Computed values

We ran RPBE on CSi2 (space group #44) and found that its unit cell volume is 160.5 Å³ and its number of formula units Z is 4.
We ran PBEsol on tetragonal FeSi2 and found that its unit cell volume is 36.57 Å³, its number of formula units Z is 1 and its volume per atom is 12.19 Å³.
We ran r²SCAN+D3(BJ)-ATM on C10H8Cl2CuI2N2 (space group #2) and found that its unit cell volume (25 atoms) is 338.4 Å³ and its volume per atom is 13.53 Å³.
We ran r2SCAN on Li2AgSiO4 (space group #121) and found that its unit cell volume is 172.6 Å³, its number of formula units Z is 2 and its volume per atom is 10.79 Å³.
We ran r2SCAN on KSi2P3 (space group #15) and found that its unit cell volume (96 atoms) is 2172 Å³ and its volume per atom is 22.62 Å³.
We ran PBEsol on Li2F (space group P-3m1) and found that its unit cell volume (Z = 1) is 35.38 Å³.
We ran PBEsol on Cs2KVCl6 (space group #225) and found that its unit cell volume (Z = 4) is 1189 Å³.
When TiNi4 (space group #87) is calculated with PBEsol, the unit cell volume is 111.7 Å³ and the number of formula units Z is 2.
We ran PET-MAD-S 1.6 (machine-learned potential) on YScN2 (space group #156) and found that its unit cell volume is 155.9 Å³ and its number of formula units Z is 3.
When Na2LiBi3S6 (space group #12) is calculated with PET-OMat-S (machine-learned potential), the unit cell volume is 566.2 Å³ and the number of atoms in the cell is 24.
We ran r2SCAN on pyrochlore Cd2Os2O7 and found that its unit cell volume (Z = 8) is 1060 Å³ and its volume per atom is 12.05 Å³.
When ReRh3 (space group #194) is calculated with SevenNet-0 (machine-learned potential), the unit cell volume (Z = 2) is 114.8 Å³.
We ran LDA on CrRh (space group #123) and found that its unit cell volume (2 atoms) is 24.27 Å³.
When C8H12MnN10O2 (space group #9) is calculated with r²SCAN+rVV10, the unit cell volume is 1279 Å³ and the number of atoms in the cell is 132.
When CsCl-type MgY is calculated with WC, the unit cell volume (Z = 1) is 53.00 Å³ and the volume per atom is 26.50 Å³.
We ran r²SCAN+rVV10 on Ag3AlB8 (space group #191) and found that its unit cell volume (Z = 1) is 119.9 Å³.
When KCs2F3 (space group I4/mmm) is calculated with PBEsol, the unit cell volume is 370.4 Å³ and the number of formula units Z is 2.
When MnGaSe2Br (space group P2/m) is calculated with PBEsol (remark: not the ground state), the unit cell volume is 117.7 Å³, the number of atoms in the cell is 5 and the volume per atom is 23.54 Å³.
We ran r²SCAN+rVV10 on elpasolite Cs2NaScCl6 and found that its unit cell volume is 1124 Å³ and its number of formula units Z is 4.
When ScGaN2 (space group #33) is calculated with HSE06, the unit cell volume is 203.8 Å³ and the number of formula units Z is 4.
When Sc4Fe4Si3Ge (space group Pm) is calculated with r2SCAN (remark: doubtful: a missing or small moment may come from starting with too little spin, or none), the unit cell volume is 176.1 Å³ and the number of formula units Z is 1.
We ran rMS-RPBEl on Sr2GaO4 (space group #139) and found that its unit cell volume (Z = 2) is 198.5 Å³.
We ran r2SCAN on LiPd2GaO6 (space group #5) and found that its unit cell volume (20 atoms) is 228.8 Å³.
We ran PET-OMat-S (machine-learned potential) on PtAu2Cu (space group #65) and found that its unit cell volume is 127.7 Å³ and its number of atoms in the cell is 8.
We ran PET-OMat-S (machine-learned potential) on zinc-blende GaP (space group F-43m) and found that its unit cell volume (8 atoms) is 166.9 Å³.
When MgSnZn2O4 (space group #156) is calculated with LDA, the unit cell volume is 101.2 Å³ and the number of formula units Z is 1.
We ran HSE06 on Li7Ag2As3 (space group #119) and found that its unit cell volume (24 atoms) is 361.4 Å³ and its volume per atom is 15.06 Å³.
When InSb2Te4 (space group #166) is calculated with optB86b-vdW, the unit cell volume (hexagonal axes, 21 atoms) is 665.3 Å³.
When TiWRuAl3 (space group #38) is calculated with GAM, the unit cell volume (12 atoms) is 176.2 Å³.
We ran PBEsol on ordered Zr0.25Hf0.75N (space group #139) and found that its unit cell volume (16 atoms) is 184.0 Å³.
When ScTi8N11 (space group #2) is calculated with r2SCAN, the unit cell volume is 210.6 Å³ and the number of atoms in the cell is 20.
We ran r²SCAN+rVV10 on SrCoSi (space group #129) and found that its unit cell volume (Z = 2) is 135.2 Å³.